{"compound": "Cr5Co", "space_group": "Cmmm", "method": "LDA", "remark": "another spin order may be lower", "total spin moment [μB per formula unit]": 2.27}
{"compound": "Ga5P3Te3", "space_group": "Pmm2", "method": "HSE06", "total spin moment [μB per formula unit]": 0.00}
{"compound": "CaB6N6Cl2", "space_group": "P3", "method": "r²SCAN+rVV10", "magnetic moment [μB per formula unit]": 0.00}
{"compound": "Na4Pt5H2", "space_group": "P4/mnc", "method": "r²SCAN+rVV10", "net magnetic moment [μB per formula unit]": 0.00}
{"compound": "CsLiWSe4", "space_group": "I-4", "method": "r²SCAN+rVV10", "magnetic moment [μB/formula unit]": 0.00}
{"compound": "Sr2NbRuO6", "space_group": "P4/mcc", "method": "LDA", "total magnetic moment [μB/formula unit]": 0.38}
{"compound": "NaNiCoO4", "space_group": "C2/m", "method": "r²SCAN+U+rVV10", "magnetic moment per formula unit [μB]": 0.00}
{"compound": "BaMgPt", "space_group": "Pnma", "method": "PBE", "magnetic moment [μB per formula unit]": 0.00}
{"compound": "Mg2V2I3Br5", "space_group": "Cm", "method": "r²SCAN+D3(BJ)", "remark": "not the ground state", "magnetic moment [μB per formula unit]": 6.0}
{"compound": "Co4Ni3Ag", "space_group": "P-4m2", "method": "PBEsol", "remark": "another spin order may be lower", "magnetic moment [μB per formula unit]": 8.22}
{"compound": "Ti4TaRe", "space_group": "C2/m", "method": "r²SCAN", "remark": "the magnetic order is undecided", "net magnetic moment [μB/formula unit]": 0.00}
{"compound": "Ho4MgS7", "space_group": "Cm", "method": "HSE06", "remark": "4f moments left out", "net magnetic moment [μB per formula unit]": 0.00}